First-principles data

r²SCAN+rVV10 run on GeTe2F12 (Pnnm) finished: isochoric heat capacity (50 K) = 78 J/(mol K), isochoric heat capacity (100 K) = 159 J/(mol K), isochoric heat capacity (200 K) = 256 J/(mol K), isochoric heat capacity (298 K) = 304 J/(mol K), isochoric heat capacity (600 K) = 352 J/(mol K), isochoric heat capacity (1000 K) = 366 J/(mol K)
r²SCAN run on Cu2GeO3 (Cc) finished: isochoric heat capacity (50 K) = 36.6 J/(mol K), isochoric heat capacity (100 K) = 66.6 J/(mol K), isochoric heat capacity (200 K) = 100.2 J/(mol K), isochoric heat capacity (298 K) = 118.8 J/(mol K), isochoric heat capacity (600 K) = 139.8 J/(mol K), isochoric heat capacity (1000 K) = 145.8 J/(mol K)
r²SCAN run on Sr6GeO8 (Fm-3m) finished: isochoric heat capacity (50 K) = 61 J/(mol K), isochoric heat capacity (100 K) = 160 J/(mol K), isochoric heat capacity (200 K) = 278 J/(mol K), isochoric heat capacity (298 K) = 322 J/(mol K), isochoric heat capacity (600 K) = 360 J/(mol K), isochoric heat capacity (1000 K) = 369 J/(mol K)
r²SCAN run on beta-iron monoboride (FeB) finished: isochoric heat capacity (50 K) = 2.2 J/(mol K), isochoric heat capacity (100 K) = 11.4 J/(mol K), isochoric heat capacity (200 K) = 26.6 J/(mol K), isochoric heat capacity (298 K) = 35.6 J/(mol K), isochoric heat capacity (600 K) = 45.2 J/(mol K), isochoric heat capacity (1000 K) = 48.2 J/(mol K); vs experiment: heat capacity 50.2 J/(mol K) (orthorhombic, 298.15 K)
r²SCAN run on KSmPdO3 (C2/m) finished: isochoric heat capacity (50 K) = 28.2 J/(mol K), isochoric heat capacity (100 K) = 67.2 J/(mol K), isochoric heat capacity (200 K) = 108.6 J/(mol K), isochoric heat capacity (298 K) = 126.6 J/(mol K), isochoric heat capacity (600 K) = 142.8 J/(mol K), isochoric heat capacity (1000 K) = 147.0 J/(mol K)
r²SCAN run on RuO(PO4) (C2/c) finished: isochoric heat capacity (50 K) = 12.6 J/(mol K), isochoric heat capacity (100 K) = 39.9 J/(mol K), isochoric heat capacity (200 K) = 86.1 J/(mol K), isochoric heat capacity (298 K) = 114.1 J/(mol K), isochoric heat capacity (600 K) = 151.9 J/(mol K), isochoric heat capacity (1000 K) = 165.2 J/(mol K)
r²SCAN run on Na2O2 (P-62m) finished: isochoric heat capacity (50 K) = 9.6 J/(mol K), isochoric heat capacity (100 K) = 38.8 J/(mol K), isochoric heat capacity (200 K) = 71.6 J/(mol K), isochoric heat capacity (298 K) = 83.6 J/(mol K), isochoric heat capacity (600 K) = 94.8 J/(mol K), isochoric heat capacity (1000 K) = 98.0 J/(mol K); vs experiment: heat capacity 89.2 J/(mol K) (hexagonal, 298 K)
r²SCAN run on SrMgGe2O6 (C2/c) finished: isochoric heat capacity (50 K) = 25 J/(mol K), isochoric heat capacity (100 K) = 75 J/(mol K), isochoric heat capacity (200 K) = 147 J/(mol K), isochoric heat capacity (298 K) = 185 J/(mol K), isochoric heat capacity (600 K) = 228 J/(mol K), isochoric heat capacity (1000 K) = 241 J/(mol K)
r²SCAN run on CaY2O4 (Pnma) finished: isochoric heat capacity (50 K) = 20.3 J/(mol K), isochoric heat capacity (100 K) = 62.3 J/(mol K), isochoric heat capacity (200 K) = 119.7 J/(mol K), isochoric heat capacity (298 K) = 144.2 J/(mol K), isochoric heat capacity (600 K) = 165.9 J/(mol K), isochoric heat capacity (1000 K) = 171.5 J/(mol K)
r²SCAN+rVV10 run on K2MnP2S6 (P2_1/c) finished: isochoric heat capacity (50 K) = 84 J/(mol K), isochoric heat capacity (100 K) = 152 J/(mol K), isochoric heat capacity (200 K) = 213 J/(mol K), isochoric heat capacity (298 K) = 240 J/(mol K), isochoric heat capacity (600 K) = 264 J/(mol K), isochoric heat capacity (1000 K) = 271 J/(mol K)
r²SCAN run on perovskite HoGaO3 finished: isochoric heat capacity (50 K) = 14.5 J/(mol K), isochoric heat capacity (100 K) = 39.0 J/(mol K), isochoric heat capacity (200 K) = 77.5 J/(mol K), isochoric heat capacity (298 K) = 97.5 J/(mol K), isochoric heat capacity (600 K) = 116.5 J/(mol K), isochoric heat capacity (1000 K) = 121.5 J/(mol K)
r²SCAN run on Ruddlesden–Popper Sr4Ru3O10 (Cmce) finished: isochoric heat capacity (50 K) = 65 J/(mol K), isochoric heat capacity (100 K) = 167 J/(mol K), isochoric heat capacity (200 K) = 292 J/(mol K), isochoric heat capacity (298 K) = 348 J/(mol K), isochoric heat capacity (600 K) = 401 J/(mol K), isochoric heat capacity (1000 K) = 415 J/(mol K)
r²SCAN run on BeCdSi2As4 (I-4) finished: isochoric heat capacity (50 K) = 44.8 J/(mol K), isochoric heat capacity (100 K) = 95.2 J/(mol K), isochoric heat capacity (200 K) = 151.2 J/(mol K), isochoric heat capacity (298 K) = 174.4 J/(mol K), isochoric heat capacity (600 K) = 192.8 J/(mol K), isochoric heat capacity (1000 K) = 196.8 J/(mol K)
r²SCAN+U run on Sr3Mn2O6 (I4/mmm) finished: isochoric heat capacity (50 K) = 34 J/(mol K), isochoric heat capacity (100 K) = 104 J/(mol K), isochoric heat capacity (200 K) = 189 J/(mol K), isochoric heat capacity (298 K) = 227 J/(mol K), isochoric heat capacity (600 K) = 261 J/(mol K), isochoric heat capacity (1000 K) = 270 J/(mol K)
r²SCAN run on CaZnGeO4 (Cmcm) finished: isochoric heat capacity (50 K) = 21.0 J/(mol K), isochoric heat capacity (100 K) = 56.7 J/(mol K), isochoric heat capacity (200 K) = 107.1 J/(mol K), isochoric heat capacity (298 K) = 133.0 J/(mol K), isochoric heat capacity (600 K) = 161.7 J/(mol K), isochoric heat capacity (1000 K) = 169.4 J/(mol K)
r²SCAN+U run on Ba3FeIr2O9 (P6_3/mmc) finished: isochoric heat capacity (50 K) = 69 J/(mol K), isochoric heat capacity (100 K) = 154 J/(mol K), isochoric heat capacity (200 K) = 261 J/(mol K), isochoric heat capacity (298 K) = 309 J/(mol K), isochoric heat capacity (600 K) = 356 J/(mol K), isochoric heat capacity (1000 K) = 368 J/(mol K)
r²SCAN run on Ge3Si2O(PO4)6 (P-31c) finished: isochoric heat capacity (50 K) = 61 J/(mol K), isochoric heat capacity (100 K) = 187 J/(mol K), isochoric heat capacity (200 K) = 403 J/(mol K), isochoric heat capacity (298 K) = 544 J/(mol K), isochoric heat capacity (600 K) = 752 J/(mol K), isochoric heat capacity (1000 K) = 839 J/(mol K)
r²SCAN run on Co7NiSi16 (Fm-3m) finished: isochoric heat capacity (50 K) = 41 J/(mol K), isochoric heat capacity (100 K) = 182 J/(mol K), isochoric heat capacity (200 K) = 413 J/(mol K), isochoric heat capacity (298 K) = 502 J/(mol K), isochoric heat capacity (600 K) = 571 J/(mol K), isochoric heat capacity (1000 K) = 588 J/(mol K)
r²SCAN+U run on Fe(SeO4)F (C2/c) finished: isochoric heat capacity (50 K) = 21.7 J/(mol K), isochoric heat capacity (100 K) = 58.1 J/(mol K), isochoric heat capacity (200 K) = 105.0 J/(mol K), isochoric heat capacity (298 K) = 129.5 J/(mol K), isochoric heat capacity (600 K) = 158.9 J/(mol K), isochoric heat capacity (1000 K) = 168.0 J/(mol K)
r²SCAN run on LaRhSbO6 (P312) finished: isochoric heat capacity (50 K) = 29.7 J/(mol K), isochoric heat capacity (100 K) = 71.1 J/(mol K), isochoric heat capacity (200 K) = 134.1 J/(mol K), isochoric heat capacity (298 K) = 170.1 J/(mol K), isochoric heat capacity (600 K) = 207.9 J/(mol K), isochoric heat capacity (1000 K) = 217.8 J/(mol K)
r²SCAN+rVV10 run on alpha-triniobium octabromide (Nb3Br8) finished: isochoric heat capacity (50 K) = 89 J/(mol K), isochoric heat capacity (100 K) = 183 J/(mol K), isochoric heat capacity (200 K) = 243 J/(mol K), isochoric heat capacity (298 K) = 260 J/(mol K), isochoric heat capacity (600 K) = 271 J/(mol K), isochoric heat capacity (1000 K) = 273 J/(mol K)
r²SCAN run on CuMg(SO4)2 (P21/c) finished: isochoric heat capacity (50 K) = 29 J/(mol K), isochoric heat capacity (100 K) = 79 J/(mol K), isochoric heat capacity (200 K) = 149 J/(mol K), isochoric heat capacity (298 K) = 191 J/(mol K), isochoric heat capacity (600 K) = 256 J/(mol K), isochoric heat capacity (1000 K) = 281 J/(mol K)
r²SCAN+U run on FeV2O6 (C2/m) finished: isochoric heat capacity (50 K) = 21.6 J/(mol K), isochoric heat capacity (100 K) = 67.5 J/(mol K), isochoric heat capacity (200 K) = 129.6 J/(mol K), isochoric heat capacity (298 K) = 163.8 J/(mol K), isochoric heat capacity (600 K) = 203.4 J/(mol K), isochoric heat capacity (1000 K) = 216.0 J/(mol K)
r²SCAN+rVV10 run on AgCuHgGeSe4 (I-4) finished: isochoric heat capacity (50 K) = 86.4 J/(mol K), isochoric heat capacity (100 K) = 144.8 J/(mol K), isochoric heat capacity (200 K) = 181.6 J/(mol K), isochoric heat capacity (298 K) = 191.2 J/(mol K), isochoric heat capacity (600 K) = 197.6 J/(mol K), isochoric heat capacity (1000 K) = 198.4 J/(mol K)